Computed values

Compound  Symmetry  Case  Theory  Remark  Result
SnGeVO6  P42nm, No. 102  T = 300 K  r²SCAN+U  -  cubic forces at classical thermal displacements percent of harmonic 12; four phonon percent of heat carrying phonons scattering 3; tunnelling percent of conductivity 3
CePtIn  P-62m  -  r2SCAN  -  density 10.8 g/cm³
SnAu2Te3  C2/m, No. 12  -  r²SCAN+rVV10  -  resistivity times mean free path along worst axis 79.5 ×10⁻¹⁶ Ω m²
Hf2LaBa3O9  P-3m1, No. 164  -  r2SCAN  -  resistivity times mean free path along worst axis 56.3 ×10⁻¹⁶ Ω m²; spin polarisation of current -100 %
RaBAsO5  P3121, No. 152  -  HSE06  -  computed least direct gap 5.70 eV; computed band gap with spin-orbit coupling 5.70 eV; computed least direct gap with spin-orbit coupling 5.70 eV
AlY6Se3S2  C2/m, No. 12  -  r2SCAN  -  colour CIELAB (L*) 67; colour CIELAB (a*) 4; colour CIELAB (b*) 11; colour CIELAB (C*) 11
SnAlBa  P63/mmc, No. 194  -  r2SCAN  -  nearest neighbours (Al–Sn) 2.73 Å; nearest neighbours (Ba–Al) 3.53 Å; nearest neighbours (Ba–Sn) 3.63 Å
amorphous Hf60Y16Zr16Mg8 oxide  -  -  r²SCAN+rVV10  a learned potential made the glass  harmonic heat capacity (500 K) 0.380 J/(g K); harmonic heat capacity (600 K) 0.392 J/(g K)
VLiCs2O4  Cmc21, No. 36  -  r2SCAN  -  largest harvesting figure 0.23 GPa
PdCo2V  R-3m, No. 166  -  r²SCAN with spin–orbit coupling  -  orbital moments (spins along c, Co) 0.060 μB; orbital moments (spins along c, Pd) 0.011 μB; orbital moments (spins along a, Co) 0.055 μB
Bi2CaO4  C2/m, No. 12  Mn on the Ca site, in the growth regime where the defect forms most readily  r²SCAN with HSE06 band edges  further charges may be stable  formation energy with Fermi level at valence band top (charge +2) -3.13 eV
KClO3  Pnma  (010) surface, ending in O over KClO, from the bulk band edges  r2SCAN  -  surface electron affinity 1.18 eV
PuCu2Rb2S4  C2/m, No. 12  -  r²SCAN shifted to the HSE06 gap  -  computed onset above band gap 0.22 eV; onset of direct absorption at 10 per μm 1.32 eV; efficiency of an ideal solar cell 0.5 μm thick by direct absorption 26.5 %
Ni2Mg5Y4  P2/m, No. 10  -  r2SCAN  -  bulk modulus 46 GPa
Pt3IrSb8(0001) surface  R-3, No. 148  film thickness 3.7 Å  r²SCAN+rVV10+SOC  -  density of states within about 0.2 eV of the Fermi level 0.434 states/eV per atom
NaH4PO8S  P21, No. 4  -  r²SCAN+rVV10 and r²SCAN  -  elastic constant (C46) -7.4 GPa